First-principles data

DFT (r2SCAN) gives PdSn4 in P4/nbm, No. 125 a plasma frequency of 5.32 eV, a rms Fermi velocity of 8.10 ×10⁵ m/s, a resistivity times mean free path of 15.1 ×10⁻¹⁶ Ω m², a lowest plasma frequency of 5.30 eV, a highest plasma frequency of 5.38 eV and a resistivity times mean free path along best axis of 14.2 ×10⁻¹⁶ Ω m².
DFT (r2SCAN) predicts that BaCa2MgPd in P4/mmm, No. 123 has a plasma frequency of 3.08 eV, a rms Fermi velocity of 4.92 ×10⁵ m/s, a resistivity times mean free path of 26.8 ×10⁻¹⁶ Ω m², a lowest plasma frequency of 2.92 eV, a highest plasma frequency of 3.36 eV and a resistivity times mean free path along best axis of 22.4 ×10⁻¹⁶ Ω m².
DFT (r2SCAN) gives AgAu6Ga in P4/mmm a plasma frequency of 7.35 eV, a rms Fermi velocity of 10.5 ×10⁵ m/s, a resistivity times mean free path of 9.83 ×10⁻¹⁶ Ω m², a lowest plasma frequency of 7.28 eV, a highest plasma frequency of 7.39 eV and a resistivity times mean free path along best axis of 9.69 ×10⁻¹⁶ Ω m².
DFT (r2SCAN) gives ZrTi3In3 in P6_3/m, No. 176 a plasma frequency of 1.71 eV, a rms Fermi velocity of 1.87 ×10⁵ m/s, a resistivity times mean free path of 34.2 ×10⁻¹⁶ Ω m², a lowest plasma frequency of 1.54 eV, a highest plasma frequency of 2.02 eV and a resistivity times mean free path along best axis of 25.5 ×10⁻¹⁶ Ω m².
r2SCAN+rVV10 gives BeZrTe in Cmmm, No. 65 a plasma frequency of 3.04 eV, a rms Fermi velocity of 5.48 ×10⁵ m/s, a resistivity times mean free path of 30.5 ×10⁻¹⁶ Ω m², a lowest plasma frequency of 1.09 eV, a highest plasma frequency of 3.87 eV and a resistivity times mean free path along best axis of 19.8 ×10⁻¹⁶ Ω m².
DFT (r2SCAN) gives BaY4S6 in Cmcm, No. 63 a plasma frequency of 2.65 eV, a rms Fermi velocity of 4.57 ×10⁵ m/s, a resistivity times mean free path of 34.0 ×10⁻¹⁶ Ω m², a lowest plasma frequency of 0.87 eV, a highest plasma frequency of 3.27 eV and a resistivity times mean free path along best axis of 23.7 ×10⁻¹⁶ Ω m².
DFT (r2SCAN) gives NiPd2Te4 in C2/m, No. 12 a plasma frequency of 4.37 eV, a rms Fermi velocity of 5.62 ×10⁵ m/s, a resistivity times mean free path of 16.0 ×10⁻¹⁶ Ω m², a lowest plasma frequency of 3.88 eV, a highest plasma frequency of 5.03 eV and a resistivity times mean free path along best axis of 12.6 ×10⁻¹⁶ Ω m².
DFT (r2SCAN) predicts that La4ScAg3 in Pmmm, No. 47 has a plasma frequency of 2.88 eV, a rms Fermi velocity of 3.11 ×10⁵ m/s, a resistivity times mean free path of 19.8 ×10⁻¹⁶ Ω m², a lowest plasma frequency of 2.57 eV, a highest plasma frequency of 3.29 eV and a resistivity times mean free path along best axis of 15.7 ×10⁻¹⁶ Ω m².
r2SCAN+rVV10 predicts that Y4ScSe7 in Cm has a plasma frequency of 1.96 eV, a rms Fermi velocity of 5.26 ×10⁵ m/s, a resistivity times mean free path of 69.0 ×10⁻¹⁶ Ω m², a lowest plasma frequency of 0.79 eV, a highest plasma frequency of 2.99 eV and a resistivity times mean free path along best axis of 30.4 ×10⁻¹⁶ Ω m².
DFT (r2SCAN) predicts that MnGeOS in P4/nmm, No. 129 has a plasma frequency of 3.56 eV, a rms Fermi velocity of 4.49 ×10⁵ m/s, a resistivity times mean free path of 18.8 ×10⁻¹⁶ Ω m², a lowest plasma frequency of 1.28 eV, a highest plasma frequency of 4.27 eV and a resistivity times mean free path along best axis of 13.4 ×10⁻¹⁶ Ω m².
DFT (r2SCAN) gives Ba2CaPt in Pnna a plasma frequency of 1.48 eV, a rms Fermi velocity of 3.06 ×10⁵ m/s, a resistivity times mean free path of 73.7 ×10⁻¹⁶ Ω m², a lowest plasma frequency of 1.31 eV, a highest plasma frequency of 1.75 eV and a resistivity times mean free path along best axis of 50.8 ×10⁻¹⁶ Ω m².
DFT (r2SCAN) predicts that HfRh6Ge3P in P-6m2, No. 187 has a plasma frequency of 3.05 eV, a rms Fermi velocity of 3.31 ×10⁵ m/s, a resistivity times mean free path of 18.9 ×10⁻¹⁶ Ω m², a lowest plasma frequency of 2.92 eV, a highest plasma frequency of 3.11 eV and a resistivity times mean free path along best axis of 17.8 ×10⁻¹⁶ Ω m².
DFT (r2SCAN) gives Ge3Se4 in C2/m, No. 12 a plasma frequency of 3.26 eV, a rms Fermi velocity of 5.36 ×10⁵ m/s, a resistivity times mean free path of 26.0 ×10⁻¹⁶ Ω m², a lowest plasma frequency of 3.01 eV, a highest plasma frequency of 3.59 eV and a resistivity times mean free path along best axis of 22.4 ×10⁻¹⁶ Ω m².
DFT (r2SCAN) gives ScHf2Zr5 in I4/mmm a plasma frequency of 5.06 eV, a rms Fermi velocity of 3.96 ×10⁵ m/s, a resistivity times mean free path of 8.06 ×10⁻¹⁶ Ω m², a lowest plasma frequency of 4.97 eV, a highest plasma frequency of 5.11 eV and a resistivity times mean free path along best axis of 7.94 ×10⁻¹⁶ Ω m².
DFT (r2SCAN) gives LaYAl3 in Cmcm, No. 63 a plasma frequency of 2.50 eV, a rms Fermi velocity of 3.49 ×10⁵ m/s, a resistivity times mean free path of 29.3 ×10⁻¹⁶ Ω m², a lowest plasma frequency of 1.76 eV, a highest plasma frequency of 3.15 eV and a resistivity times mean free path along best axis of 19.4 ×10⁻¹⁶ Ω m².
DFT (r2SCAN) gives Fe3CoPd12 in P4/mmm, No. 123 a plasma frequency of 5.45 eV, a rms Fermi velocity of 5.33 ×10⁵ m/s, a lowest plasma frequency of 5.32 eV and a highest plasma frequency of 5.52 eV.
DFT (r2SCAN) predicts that La3InAl in Cmcm has a plasma frequency of 2.38 eV, a rms Fermi velocity of 3.40 ×10⁵ m/s, a resistivity times mean free path of 31.7 ×10⁻¹⁶ Ω m², a lowest plasma frequency of 1.45 eV, a highest plasma frequency of 2.86 eV and a resistivity times mean free path along best axis of 22.5 ×10⁻¹⁶ Ω m².
r2SCAN+rVV10 predicts that BaAgBi3 in Pmn2_1, No. 31 has a plasma frequency of 2.93 eV, a rms Fermi velocity of 4.96 ×10⁵ m/s, a resistivity times mean free path of 30.8 ×10⁻¹⁶ Ω m², a lowest plasma frequency of 2.71 eV, a highest plasma frequency of 3.19 eV and a resistivity times mean free path along best axis of 25.5 ×10⁻¹⁶ Ω m².
DFT (r2SCAN) predicts that ScAg4Zn5 in P4/mmm has a plasma frequency of 6.35 eV, a rms Fermi velocity of 7.92 ×10⁵ m/s, a resistivity times mean free path of 10.7 ×10⁻¹⁶ Ω m², a lowest plasma frequency of 5.72 eV, a highest plasma frequency of 6.64 eV and a resistivity times mean free path along best axis of 9.66 ×10⁻¹⁶ Ω m².
DFT (r2SCAN) gives TbPdSn in Pnma, No. 62 a plasma frequency of 3.73 eV, a rms Fermi velocity of 5.12 ×10⁵ m/s, a resistivity times mean free path of 19.1 ×10⁻¹⁶ Ω m², a lowest plasma frequency of 3.43 eV, a highest plasma frequency of 4.23 eV and a resistivity times mean free path along best axis of 14.4 ×10⁻¹⁶ Ω m².
DFT (r2SCAN) predicts that ScTi5Pd6 in Immm, No. 71 has a plasma frequency of 3.35 eV, a rms Fermi velocity of 2.88 ×10⁵ m/s, a resistivity times mean free path of 14.6 ×10⁻¹⁶ Ω m², a lowest plasma frequency of 3.12 eV, a highest plasma frequency of 3.49 eV and a resistivity times mean free path along best axis of 12.5 ×10⁻¹⁶ Ω m².
DFT (r2SCAN) predicts that TiIr4Al3 in I4/mmm, No. 139 has a plasma frequency of 4.98 eV, a rms Fermi velocity of 6.91 ×10⁵ m/s, a resistivity times mean free path of 14.1 ×10⁻¹⁶ Ω m², a lowest plasma frequency of 2.96 eV, a highest plasma frequency of 7.55 eV and a resistivity times mean free path along best axis of 5.96 ×10⁻¹⁶ Ω m².
DFT (r2SCAN) gives Y4C2BiS in P-6m2, No. 187 a plasma frequency of 2.98 eV, a rms Fermi velocity of 7.07 ×10⁵ m/s, a resistivity times mean free path of 46.6 ×10⁻¹⁶ Ω m², a lowest plasma frequency of 0.50 eV, a highest plasma frequency of 3.63 eV and a resistivity times mean free path along best axis of 31.9 ×10⁻¹⁶ Ω m².
r2SCAN+rVV10 predicts that Y8AgGe3Te4 in R-3m, No. 166 has a plasma frequency of 2.06 eV, a rms Fermi velocity of 3.17 ×10⁵ m/s, a resistivity times mean free path of 38.7 ×10⁻¹⁶ Ω m², a lowest plasma frequency of 1.95 eV, a highest plasma frequency of 2.25 eV and a resistivity times mean free path along best axis of 32.3 ×10⁻¹⁶ Ω m².